Calculated properties

trigonal Ga3BN2P2 in P3m1 | HSE06 | lowest q = 0 optical phonon frequency ν_opt (minus sign if imaginary) 73.68 1/cm
Y3GaN in Pm-3m | vdW-DF2 | lowest q = 0 optical phonon frequency ν_opt (minus sign if imaginary) 90.90 1/cm
rock-salt MgSe in Fm-3m, -3% uniaxial strain along [111], other dimensions held | LDA | lowest q = 0 optical phonon frequency ν_opt (minus sign if imaginary) 215.7 1/cm
orthorhombic SnSi4C in Imm2, at 4 GPa | r²SCAN | lowest q = 0 optical phonon frequency ν_opt (minus sign if imaginary) 74.16 1/cm
triclinic AuSeO3 in P-1 | rVV10 | lowest q = 0 optical phonon frequency ν_opt (minus sign if imaginary) 40.48 1/cm
AuCd-type MoIr, ε_biax = -2% in the (001) plane | vdW-DF2 | lowest q = 0 optical phonon frequency ν_opt (minus sign if imaginary) 99.87 1/cm
In3GaAlAs5 in R3m | PBEsol | lowest q = 0 optical phonon frequency ν_opt (minus sign if imaginary) 33.07 1/cm | lattice thermal conductivity (κxx + κyy + κzz)/3 at 300 K 13.26 W m-1 K-1 | basal-plane (⊥ c) lattice thermal conductivity at T = 300 K 15.16 W m-1 K-1 | average κL at 300 K (isotopically pure) 13.30 W m-1 K-1
tetragonal AgTi4 in I4/mmm, same cell size and shape as AgAl4 | r²SCAN | lowest q = 0 optical phonon frequency ν_opt (minus sign if imaginary) 107.1 1/cm
rhombohedral manganese metasilicate in R-3, +1.6% (0001) biaxial strain, out-of-plane dimension fixed | PBEsol | lowest q = 0 optical phonon frequency ν_opt (minus sign if imaginary) 156.7 1/cm
Rb5AuI4 in I4/mmm, +1.5% biaxial strain in the (001) plane | PBEsol | lowest q = 0 optical phonon frequency ν_opt (minus sign if imaginary) 13.10 1/cm | relative permittivity εr (electronic contribution, averaged over directions) 2.973 | n_avg (long-wavelength limit, mean over directions) 1.724 | Δn (ne − no) 0.002
monoclinic Zr2V2B3 in C2/m | PET-OMAD-S (machine-learned potential) | lowest q = 0 optical phonon frequency ν_opt (minus sign if imaginary) 164.6 1/cm
orthorhombic BaAu2SnS4 in I222 | PET-OMat-S (machine-learned potential) | lowest q = 0 optical phonon frequency ν_opt (minus sign if imaginary) 34.23 1/cm
orthorhombic PbSi4C2Ge3 in Imm2 | HSE06 | lowest q = 0 optical phonon frequency ν_opt (minus sign if imaginary) 54.02 1/cm
Ti2RuZn in P4/mmm | PBEsol | lowest q = 0 optical phonon frequency ν_opt (minus sign if imaginary) 156.6 1/cm
monoclinic Y3LuCo4 in Cm, at 5 GPa | r²SCAN | lowest q = 0 optical phonon frequency ν_opt (minus sign if imaginary) 88.44 1/cm
trigonal La2YO3 in P-3m1, +2.4% (0001) biaxial strain, out-of-plane dimension fixed | PBEsol | lowest q = 0 optical phonon frequency ν_opt (minus sign if imaginary) 101.1 1/cm
trigonal SrCd2N2 in P-3m1 | PBEsol | lowest q = 0 optical phonon frequency ν_opt (minus sign if imaginary) 104.7 1/cm
cubic potassium tantalate, strained +1.2% in shear between [110] and [001] | r²SCAN | lowest q = 0 optical phonon frequency ν_opt (minus sign if imaginary) -41.79 1/cm
rhombohedral InGa3P3Sb in R3m | r²SCAN | lowest q = 0 optical phonon frequency ν_opt (minus sign if imaginary) 30.78 1/cm
Ti3TaN in Pm-3m | LDA | lowest q = 0 optical phonon frequency ν_opt (minus sign if imaginary) 186.2 1/cm
Si4Ge3Sn in Pmm2, +4.5% biaxial strain in the (010) plane | GFN1-xTB (tight binding) | lowest q = 0 optical phonon frequency ν_opt (minus sign if imaginary) 53.92 1/cm
tetragonal NpSbSe in P4/nmm | PBEsol | lowest q = 0 optical phonon frequency ν_opt (minus sign if imaginary) 61.23 1/cm
tetragonal Ga3P2As in I-4m2, ε_biax = -2% in the (001) plane | PBEsol | lowest q = 0 optical phonon frequency ν_opt (minus sign if imaginary) 76.96 1/cm
rhombohedral CaTl2O2 in R-3m | rev-vdW-DF2 | lowest q = 0 optical phonon frequency ν_opt (minus sign if imaginary) 35.33 1/cm | lattice thermal conductivity (κxx + κyy + κzz)/3 at 300 K 3.463 W m-1 K-1 | basal-plane (⊥ c) lattice thermal conductivity at T = 300 K 4.717 W m-1 K-1 | c-axis lattice thermal conductivity at 300 K 0.957 W m-1 K-1 | average κL at 300 K (isotopically pure) 3.485 W m-1 K-1